| Compound | Space group | System | Theory | Remark | Result |
|---|---|---|---|---|---|
| AlC₄Ti₃ | Pm3̄m, #221 | - | r2SCAN | - | V_zz at the Ti nucleus -1.45 ×10²¹ V/m²; quadrupole asymmetry parameter for titanium 0.00; absolute value of eQV_zz/h at the titanium nucleus 8.66 MHz; highest Ti NQR frequency 1.86 MHz; V_zz at the Al nucleus 0.00 ×10²¹ V/m² |
| LiBO2 | I-42d | - | Boltzmann equation in r2SCAN | - | off-diagonal share of the lattice thermal conductivity at 300 K from r2SCAN Boltzmann transport 1.34 %; ratio of largest to smallest principal lattice thermal conductivity at 300 K from the phonon Boltzmann equation at the r²SCAN level 1.09; minimum over directions of the lattice thermal conductivity κ_l at 300 K from r2SCAN Boltzmann transport 34.58 W/(m·K); average phonon linewidth-to-frequency ratio at 300 K from the Boltzmann transport equation with r2SCAN 0.78 %; BTE-calculated mean phonon thermal conductivity κ_ph at 300 K using the r²SCAN functional 35.63 W/(m·K) |
| tetragonal NbPd₃(001)/orthorhombic titanium monosilicide (110) interface, fit 3 | - | - | r2SCAN+rVV10 | - | interfacial work of separation 3.52 J/m^2; smallest cross-interface atomic separation 2.30 Å; Φ(NbPd₃) − Φ(TiSi) 0.657 eV |
| SrGa2As2 | R-3m | - | r2SCAN+rVV10 | - | average Bader charge of Sr 1.39 e; average Bader charge of Ga 0.52 e; average Bader charge of As -1.22 e |
| B₃CoV | Cmcm, #63 | - | r2SCAN | metallic, and in good metals electrons carry most of the heat | B/G 1.37; longitudinal acoustic velocity 9.92 km s⁻¹; transverse wave speed c_T 6.03 km s⁻¹; Debye-averaged speed of sound 6.66 km s⁻¹; Θ_D 1005 K; minimum lattice thermal conductivity 3.1 W/(m·K) |
| CsIF₆ (cesium hexafluoroiodate(V)) | R3̄, #148 | - | MS1 | - | average electron effective mass 2.74 m_0 |
| Ni₂₃P₆ | Fm3̄m, #225 | double counting: fixed, bands: pbesol, kelvin: 600 | PBEsol+DMFT at 600 K with a fixed double counting | - | DMFT magnetic-ion character of the band-edge states (lesser of the two edge values, 0 if there is no gap or a broad band defines it) 0.00 % |
| C₂SSe₂Y₆ | C2/m, #12 | - | r2SCAN | - | average Bader charge of Y 1.59 e; average Bader charge of C -2.38 e; average Bader charge of Se -1.56 e; average Bader charge of S -1.66 e |
| C₂CoYb | Amm2, #38 | - | r2SCAN | - | shear modulus μ 96.8 GPa; E-modulus 240 GPa; transverse contraction ratio 0.24; density ρ 9.09 g/cm³; hydrostatic bulk modulus 140 GPa; elastic anisotropy (universal index) 0.65 |
| AlGaMn₄ | P1̄, #2 | - | r2SCAN | metallic, and in good metals electrons carry most of the heat | B/G 1.50; longitudinal acoustic velocity 5.12 km s⁻¹; transverse wave speed c_T 3.04 km s⁻¹; Debye-averaged speed of sound 3.36 km s⁻¹; Θ_D 412 K; minimum lattice thermal conductivity 1.1 W/(m·K) |
| Co₂La₃N₃Si₂ | I4/mmm, #139 | - | r2SCAN | - | interband ε_2 averaged over 800–2500 nm 8.0 |
| C₁₃H₁₃CuN₃O₃ | P2₁, #4 | - | r2SCAN+rVV10 | - | energy above the convex hull 249 meV per atom; crystal binding energy relative to isolated atoms 4.94 eV per atom; density ρ 1.65 g/cm³ |
| GaTaO₄ (gallium tantalate) | Pnc2, #30 | - | r2SCAN | - | V/N 10.6 Å^3/atom |
| La2Ni3Rh | R-3m | - | r2SCAN | - | real part of the relative permittivity at 633 nm 1.6; imaginary permittivity ε″ at 633 nm 20 |
| Co₂Mg₃Sm₄ | P2/m, #10 | - | r2SCAN | - | maximum ρλ over the transport axes 36.0 ×10⁻¹⁶ Ω m² |
| Ru₆Sc₅W | Cmmm, #65 | - | r2SCAN | - | V_zz at the W nucleus -2.75 ×10²¹ V/m²; quadrupole asymmetry parameter for tungsten 0.97 |
| SrCaPd2In4 | Amm2 | - | r2SCAN | - | real part of the relative permittivity at 633 nm -2.2; imaginary permittivity ε″ at 633 nm 15 |
| Ga₂MgN₄Sn | I4̄2m, #121 | - | PBEsol | - | E_form -0.50 eV per atom |
| AgAl₂Co₄Cu | Cmmm, #65 | (001) biaxial strain, ε = +4.5% | PET-OMat-S (machine-learned potential) | without LO-TO splitting | highest phonon wavenumber at q = 0 (without LO–TO splitting) 347 cm⁻¹ |
| Ir₂La₄Sn | Cmcm, #63 | - | r2SCAN | - | calculated band gap in the presence of spin-orbit coupling 0.00 eV |
| Ge₃Hf₅ | P6₃/mcm, #193 | - | r2SCAN | - | mean linear thermal expansivity at 1000 K 8.3 ppm/K; mean linear thermal expansivity at 1300 K 8.3 ppm/K |
| CaIn6Sn | P4/mmm | - | r2SCAN | - | L* value 93; color coordinate a* 0.00; CIELAB b* 0.00; metric chroma C*_ab 1 |
| film of platinum(111) on scandium oxide (110) | - | - | r2SCAN+rVV10 | this method failed a lab check: a work of adhesion's change between two substrates | interfacial work of separation 1.40 J/m^2; work of adhesion W_ad (at most 2γ_metal) 1.40 J/m^2; equilibrium contact angle 110 deg |
| Mg₃BN₃ (magnesium boron nitride) | P4/mmm, #123 | (001) biaxial strain, ε = -2% | HSE06 | - | onset of the high-absorption region (α ≥ 10/μm) 4.646 eV; reflectance R at λ = 589 nm 12.79 %; RI at 589 nm 2.110; optical extinction coefficient at a wavelength of 589 nm 0.077; RI at 193 nm 2.254; optical extinction coefficient at a wavelength of 193 nm 0.501 |